* orthorhombic Fe$_4$Co (Fmmm, no. 69): PBEsol net magnetic moment 11.30 μB per formula unit
* CeB6 (Pm-3m): PBE (remark: in its own antiferromagnetic order) net magnetic moment 0.00 μB per formula unit